Computed values

monoclinic MgFeF4 (space group C2/c, #15) / PBEsol / enthalpy of formation -2.6 eV per atom
γ-tritin tetranitride / PBEsol / enthalpy of formation 0.1 eV per atom